{"formula": "Fe2VSi", "sg": "Fm-3m", "case": "(110) surface", "xc": "r²SCAN", "E_ads(O) from r2SCAN [eV]": -1.506}